First-principles data

Task: estimate the r2SCAN+rVV10 result for the rhombohedral diyttrium carbide (0001)/rhombohedral indium monoselenide (0001) interface (remark: this method failed a lab check: work of separation).
Answer: work of interfacial separation 1.79 J/m²

Q: What does r²SCAN give for Sc₈P₃Te₄S (R3̄m)?
A: The volume is 21.8 Å3/atom.

Task: estimate the GFN1-xTB (tight binding) result for B2PAs (P3m1) (-1.2% biaxial strain in the (0001) plane).
Answer: volume 12.3 Å3/atom

Task: estimate the r2SCAN + SOC result for mobile holes (h⁺) in AgZnF₃ (silver zinc fluoride) (R3̄c) (remark: The holes are so heavy that they may hop rather than move in bands, which the calculation assumes).
Answer: Seebeck coefficient at room temperature and a carrier concentration of 1e+18 cm⁻³ 895 μV/K, Seebeck coefficient at room temperature and a carrier concentration of 1e+19 cm⁻³ 696 μV/K, Seebeck coefficient at room temperature and a carrier concentration of 1e+20 cm⁻³ 498 μV/K and Seebeck coefficient at room temperature and a carrier concentration of 1e+21 cm⁻³ 299 μV/K

Q: What does r²SCAN give for Zn₅SeS₄ (P3m1)?
A: The compression modulus is 75 GPa.

Task: estimate the r2SCAN+rVV10 result for the CsCl-type TbMg(100)/triclinic HZO(001) [baddeleyite (001)] interface.
Answer: minimum distance across the interface d_min 2.24 Å and interface dipole -0.92 eV

Q: What does r²SCAN give for the (101̄1) facet of RbCd₄P₃ (rubidium cadmium phosphide) (R3̄m)?
A: The E_surf is 0.46 J/m².

Q: What does HSE give for copper at the aluminum position (Cu_Al) in glassy Al₂₅Si₁₂.₅O₆₂.₅ (remark: this method missed its lab check; a learned potential made the glass; HSE06 spreads holes too much in silica; only 3 of 6 sites gave a value)?
A: The standard deviation over sites of the vertical charge transition level above the VBM, charge -1 to 0 is 0.21 eV.